We ran PBE on ZrCrCo [Amm2] and found that its volume of the conventional unit cell (24 atoms) is 344.9 Å³ and its volume per atom is 14.37 Å³.
When Ca2PdAu3Al2 [P3m1] is calculated with MACE-MPA-0 (machine-learned potential), the volume of the conventional unit cell is 167.6 Å³ and the number of formula units Z is 1.